Computed values

* Ti2Sn3S4Se6 [Cm], sheet, 1 layer: vdW-DF-cx energy of cleavage 0.32 J m⁻²
* PbZnTe2 [P3m1], isolated sheet, 2-layer-thick film: HSE06+D3 energy of cleavage 0.18 J m⁻²
* Hf2Zr2VSe10 [C2/m], sheet, 2 layers: rVV10 energy of cleavage 0.44 J m⁻²
* boron monoselenide [Fmm2], isolated sheet, 2-layer-thick film: rVV10 energy of cleavage 0.36 J m⁻²
* HgB2C8N8 [P-3m1], sheet, 1 layer: LDA energy of cleavage 0.30 J m⁻²
* Sb2S2Te [R3m], isolated sheet, 3-layer-thick film: SevenNet-0+D3(BJ) (machine-learned potential) energy of cleavage 0.42 J m⁻²
* Ti2ZrMoTe8 [P2/m], isolated sheet, 2-layer-thick film: rVV10 (remark: not the ground state) energy of cleavage 0.49 J m⁻²
* SrO4Cl2 [Ccce], isolated sheet, 2-layer-thick film: SevenNet-l3i5+D3(BJ) (machine-learned potential) energy of cleavage 0.39 J m⁻²
* HfSSe [Cm], sheet, 2 layers: PET-OMat-S+D3(BJ) (machine-learned potential) energy of cleavage 0.42 J m⁻²
* TaPtS2Se2 [Cm], isolated sheet, 1L nanosheet: r2SCAN+D3(BJ) energy of cleavage 0.44 J m⁻²
* tin ditelluride [R-3m], isolated sheet, 2-layer-thick film: SCAN+rVV10 energy of cleavage 0.37 J m⁻²
* PtSe2Br2 [C2/m], isolated sheet, 1L nanosheet: r2SCAN+D3(BJ) energy of cleavage 0.31 J m⁻²
* δ-GaSe [P63mc], sheet, 2 layers: MACE-MPA-0+D3(BJ) (machine-learned potential) energy of cleavage 0.34 J m⁻²
* TiS2 [R3m], sheet, 5 layers: rev-vdW-DF2 energy of cleavage 0.39 J m⁻²
* WMoS3Se [Pmc21], isolated sheet, 2-layer-thick film: HSE06+D3 energy of cleavage 0.38 J m⁻²
* BiSbS3 [C2/m], isolated sheet, 1L nanosheet: HSE06+D3 energy of cleavage 0.19 J m⁻²